Simulation summary

When the cubic SrS (100)/tetragonal AgAlSe2 (101) interface is calculated with r2SCAN+rVV10, the ideal work of separation is 0.508 J/m², the shortest nearest-neighbour distance across the interface is 2.28 Å and the interfacial dipole is -1.18 eV.

When the hexagonal ZnO (0001)A/cubic HfO2 (111) interface, fit 2 is calculated with r2SCAN+rVV10, the ideal work of separation is 1.78 J/m² and the shortest nearest-neighbour distance across the interface is 1.94 Å.

When the face-centered cubic Ac (111)/orthorhombic BeSiN2 (010) interface is calculated with r2SCAN+rVV10 (remark: this method failed a lab check: work of separation), the ideal work of separation is 2.31 J/m².

We ran r2SCAN+rVV10 on Be (0001) bonded to KBr (001) (remark: this method failed a lab check: a work of adhesion's change between two substrates) and found that its ideal work of separation is 0.25 J/m², its effective work of adhesion min(W_sep, 2γ_metal) is 0.25 J/m² and its angle of contact is 151 °.